monoclinic SrLaNiRuO6 (Pc, No. 7); r2SCAN+U; rms atomic displacement of strontium per Cartesian direction at 0 K 0.040 Å; rms atomic displacement of lanthanum per Cartesian direction at 0 K 0.035 Å; rms atomic displacement of nickel per Cartesian direction at 0 K 0.038 Å; rms atomic displacement of ruthenium per Cartesian direction at 0 K 0.029 Å; rms atomic displacement of oxygen per Cartesian direction at 0 K 0.058 Å
tetragonal BaAu2GaAl (I-4m2, No. 119), (100)-oriented surface, 4.5 Å thin film; WC (remark: doubtful: it includes the strain energy of another functional's geometry); surface energy σ 0.98 J/m^2
hexagonal FeNb4S8 (P6_3/mmc, No. 194), (10-11)-oriented surface, top layer half a layer of Fe, then 2 S, 2 S and 4 Nb; DFT-r2SCAN; scalar surface stress ½ Tr f (positive if tensile) 0.5 N/m
tetragonal BaCaAu2In (I-4m2, No. 119); DFT-r2SCAN; bulk modulus B 49 GPa
monoclinic CuGa2Se3Br (Cm, No. 8); DFT-HSE06; calculated minimum direct band gap 1.67 eV; calculated band gap with SOC 1.66 eV
monoclinic CaAl2SiO6 (C2, No. 5); DFT-r2SCAN; energy separation ΔE to the next valence band 0.41 eV
cubic WCu3 (Pm-3m, No. 221), at the lattice parameters of WRu3; AM05 (remark: without LO-TO splitting); highest Γ-point phonon frequency 143 cm-1
trigonal Ta2TiSi3C6 (P3m1, No. 156), +3% (11-20) biaxial strain; DFT-HSE06; calculated energy band gap 0.00 eV
orthorhombic KTl2CdCl5 (Immm, No. 71); r2SCAN+rVV10; energy separation ΔE to the next valence band 0.61 eV
Ba2GeSe4 (P21/m); r2SCAN+rVV10; energy above the ground-state hull 0.0 meV/atom; cohesive energy per atom 4.36 eV/atom; crystal density 5.13 g/cm³
cubic Be3CdTe4 (P-43m, No. 215); DFT-HSE06; cell volume per atom 25.4 Å³/atom
orthorhombic RuCoNiSi6 (Imm2, No. 44); MACE-MPA-0 (machine-learned potential); isotropic shear modulus μ (Hill approximation) 31.41 GPa; Hill-averaged Young's modulus 88.78 GPa; ν (Hill average) 0.413; polycrystalline longitudinal elastic wave velocity v_l 6.416 km s⁻¹; polycrystalline shear wave velocity 2.470 km s⁻¹; Θ_D (elastic) 347.0 K